crystal; symmetry; case; theory; result
NaMn7O12; Im-3; -; r²SCAN+U; "average QTAIM charge of Na 0.89 e; average QTAIM charge of Mn 1.89 e; average QTAIM charge of O -1.18 e"
Hg₂SnSiAs₄; I-4; -; PBEsol; atomic volume 26 A^3/atom
HgBeTe₂; I-42d; -; r²SCAN+rVV10 with the gap of HSE06, with independent particles; "largest principal static electronic refractive index n(0) 3.05; Wemple–DiDomenico oscillator energy 4.1 eV"
Cs₄TiO₄; P2₁/c; O self-interstitial (Oᵢ); r²SCAN; "O–host binding energy for a single guest atom 0.12 eV; volume occupied by a single inserted O atom 10.7 Å^3; change in the cell's net magnetic moment due to a single oxygen interstitial 0.00 μB"
delafossite LaCuO₂; -; Cu-site Mo (MoCu), 1 in 8; r²SCAN+rVV10; total magnetization of the cell 5 μB
Eu₂SnO₄; Pbam; -; r²SCAN; "number of electrons in occupied 5d states per Eu atom 0.9; normalized first moment of the occupied Eu 5d projected density of states about EF -5.35 eV; number of electrons in occupied 4f states per Eu atom 6.8; normalized first moment of the occupied Eu 4f projected density of states about EF -0.24 eV; number of electrons in occupied 5s states per Sn atom 0.7; normalized first moment of the occupied Sn 5s projected density of states about EF -9.18 eV"
Pd₃Cu₇; C2/m; -; MACE-MPA-0 (machine-learned potential); lowest zone-center optical phonon frequency (negative if imaginary) 76.71 cm-1
Sc₅AuSb₂; Pbam; 121Sb Mössbauer spectrum; r²SCAN; "δIS (Sb, rel. to InSb) 1.84 mm/s; eQV_zz(Sb) -0.83 mm/s; main component Vzz of the EFG tensor at Sb 1.89 ×10²¹ V/m²; electric field gradient asymmetry η at the antimony nucleus 0.05"
BaSrAu2; Amm2; -; r²SCAN; "main component Vzz of the EFG tensor at Ba -1.42 ×10²¹ V/m²; electric field gradient asymmetry η at the barium nucleus 0.68; absolute value of the nuclear quadrupole coupling constant of barium 8.11 MHz; highest nuclear quadrupole resonance frequency of barium 4.36 MHz; main component Vzz of the EFG tensor at Sr 2.00 ×10²¹ V/m²; electric field gradient asymmetry η at the strontium nucleus 0.24"
ScPuS₃; Pnma; -; r²SCAN; formation energy from the elements -2.2 eV atom⁻¹
Sr2Pt4AgSi3; P-4m2; -; r²SCAN; "NN Pt–Si separation 2.35 Å; NN Pt–Ag separation 2.64 Å; NN Sr–Pt separation 3.25 Å"
Ba₂ZnWO₆; Fm-3m; -; r²SCAN; "hole Fröhlich mass 1.2 mₑ; me* (Fröhlich model) 1.7 mₑ"
NiB₄; R-3m; -; r²SCAN; net spin moment 0.0 Bohr magnetons per atom
BaGd2S4; Pnma; -; r²SCAN+rVV10; incompressibility 61 GPa
LaZrSb2; R-3m; -; r²SCAN+rVV10; average interband ε₂ between 800 and 2500 nm 11
CsLa2CuSe4; Cmcm; -; HSE06; calculated bandgap energy 1.8 eV